Simulation summary

r2SCAN with HSE06 band edges predicts that oxygen on the phosphorus site in FeSi₄P₄ (space group P1, no. 1) (Wyckoff position 1a at (0.76, 0.64, 0.56), chemical potentials most favourable to the defect) has a formation energy with Fermi level in mid gap of 2.38 eV.
r2SCAN with HSE06 band edges gives N on O's site in Sr2YSbO6 (space group P21/c) (site 4e at 0.27 0.7 0.04, in the growth that favours it most) a formation energy with Fermi level in mid gap of 2.74 eV.
r2SCAN with HSE06 band edges predicts that a hydrogen interstitial in α-Mo₃Bi₂O₁₂ (in the growth limit that most favours this defect) has a formation energy with Fermi level in mid gap of -0.18 eV.
r2SCAN with HSE06 band edges gives zirconium on the titanium site in tetragonal TiBaO₃ (space group P4mm, no. 99) (in the growth limit that most favours this defect) (remark: By its imaginary polar vibration the perfect crystal would distort at 0 K, and these numbers are for the undistorted form) a formation energy with Fermi level in mid gap of 0.07 eV.